CuBe4N3 (R-3m) was studied in MPB, on r²SCAN+rVV10 with the gap of HSE06, where its shortest wavelength with anomalous dispersion in a waveguide equals 985 nm.